Simulation summary

Task: estimate the GAM result for ZrW3B4 (Pmm2).
Answer: unit cell volume 85.36 Å³ and number of formula units Z 1

Task: estimate the r2SCAN+rVV10 result for HfIn2Br6 (P-3).
Answer: unit cell volume (Z = 1) 285.6 Å³ and volume per atom 31.73 Å³

Task: estimate the r²SCAN result for Ba4Sb2O9 (P63/m).
Answer: volume of the unit cell 531.0 Å³, number of formula units Z 2 and volume per atom 17.70 Å³

Task: estimate the r²SCAN result for ZrHf3C4 (Pmmm).
Answer: unit cell volume 100.8 Å³, number of formula units Z 1 and volume per atom 12.60 Å³

Task: estimate the GGA-PBE result for Ni2EuLaO6 (Pmc21).
Answer: unit cell volume 226.2 Å³ and number of formula units Z 2

Task: estimate the LDA result for Ag2SrS2 (P-3m1).
Answer: conventional cell volume (Z = 1) 103.7 Å³

Q: What does rev-vdW-DF2 give for bismuth telluride (Fmm2)?
A: The cell volume V is 716.5 Å³ and the number of atoms in the cell is 20.

Task: estimate the vdW-DF-cx result for CsCl-type cesium auride (Pm-3m).
Answer: conventional cell volume (Z = 1) 73.12 Å³

Task: estimate the HSE result for Cd2Pb4Te5Se (C2/m).
Answer: unit-cell volume (24 atoms) 759.7 Å³ and volume per atom 31.66 Å³

Q: What does GGA-PBE give for FeCrO3 (R3c)?
A: The unit cell volume (hexagonal axes, Z = 6) is 296.9 Å³ and the volume per atom is 9.895 Å³.

Task: estimate the HSE06+D3 result for In2Ga2SSe3 (Pm).
Answer: unit cell volume 213.6 Å³ and number of formula units Z 1

Task: estimate the HISS result for A15 GaNb3.
Answer: unit-cell volume 135.7 Å³, number of atoms in the cell 8 and volume per atom 16.96 Å³